Within r2SCAN, MnFeAl (P4/nmm) (remark: doubtful: it relaxed to a cell whose proportions differ from the given one's by over 8%) is found to have a volume of the unit cell (Z = 2) of 74.60 Å³.

BiZnInOF6 (P2_1/c) was studied in r2SCAN+rVV10, where its volume of the unit cell (40 atoms) equals 524.0 Å³ and its volume per atom equals 13.10 Å³.

ScIn3N4 (P-43m) was studied in HISS, where its volume of the unit cell equals 119.3 Å³, its number of formula units Z equals 1 and its volume per atom equals 14.92 Å³.

C16H14ClNO3S (P1) was studied in r2SCAN+rVV10, where its volume of the unit cell equals 355.7 Å³ and its number of formula units Z equals 1.